DFT results

- Zr2S2SeTe (space group No. 156), biaxially strained by +1.5% in the (0001) plane, cell otherwise fixed: rVV10 lowest zone-centre optic mode frequency (negative when imaginary) 24.01 cm⁻¹
- AlTaO4 (space group No. 109), aluminum vacancy defect (Vac_Al): r2SCAN with HSE06 band edges transition level (2+/0) above E_v 0.67 eV, transition level (2+/0) below E_c 3.61 eV, triple acceptor level (2-/3-) above E_v 1.01 eV, triple acceptor level (2-/3-) below E_c 3.27 eV
- monoclinic Pt6Si5(001)/fcc Cu(100) stack, lattice match 3: r2SCAN+rVV10 ideal work of separation 3.41 J/m², shortest film–substrate distance 2.41 angstrom, contact potential difference (CPD) 0.578 eV
- YCu4In6 (space group No. 121): r2SCAN meta-GGA N(E_F) 0.27 per eV per atom
- TaW2 (space group No. 139): r2SCAN meta-GGA Ta 5d PDOS at E_F (states/eV/Ta atom) 0.33, W 5d PDOS at E_F (states/eV/W atom) 0.26
- ZnGa2O4 (space group Imma), interstitial Zn: HSE06 hybrid DFT (remark: further charges may be stable) double donor level (2+/+) above E_v 3.25 eV, double donor level (2+/+) below E_c 0.11 eV, donor level (+/0) above E_v 3.34 eV, donor level (+/0) below E_c 0.03 eV
- CdGa2O4 (space group No. 160): SevenNet-0 (machine-learned potential) bulk modulus B 155 GPa
- La6Ir2Te3Se (space group C2/m), (20-1) surface, ending in half a plane of Te over Te and 3 La: r2SCAN+rVV10 workfunction 4.53 eV